Pd5Au6 (Cmmm) was studied in r2SCAN, where its average atomic basin volume of palladium from Bader analysis equals 15.1 Å3 and its average atomic basin volume of gold from Bader analysis equals 18.9 Å3.
Within r2SCAN, CaBiUO2 (I4mm) is found to have a m(Bi) of -0.04 Bohr magnetons and a m(O) of -0.04 Bohr magnetons.